When rhombohedral MoO$_{12}$Y$_{6}$ (space group #148) ([11$\bar{2}$0] axis strained uniaxially by +1.5%) is calculated with DFT (r2SCAN), the static dielectric constant κ is 30.
When trigonal Ca$_{2}$O$_{3}$Sr (space group #164) is calculated with DFT (r2SCAN), the static dielectric constant κ is 15.
When monoclinic Mg$_{4}$MnSe$_{5}$ (space group #8) is calculated with r²SCAN+rVV10 and HSE06, the static dielectric constant κ is 7.
We ran DFT (r2SCAN) on trigonal AgS$_{2}$Sc (space group #164) and found that its static dielectric constant κ is 25.
We ran DFT (r2SCAN) on tetragonal O$_{5}$S$_{2}$Tb$_{2}$Ti$_{2}$ (space group #139) and found that its static dielectric constant κ is 36.
We ran r²SCANh on rhombohedral HgMgTe$_{2}$ (space group #160) and found that its static dielectric constant κ is 13.
Measurements on unstrained LaNbO4 (C2/c) find a static permittivity of 19.3 (ceramic, at microwave frequency). When fergusonite LaNbO$_{4}$ (under biaxial strain of +2% in the (010) plane, other dimensions fixed) is calculated with DFT-PBEsol, the static dielectric constant κ is 27.
When monoclinic As$_{2}$ClO$_{10}$Pr$_{5}$ (space group #12) is calculated with DFT (r2SCAN), the static dielectric constant κ is 21.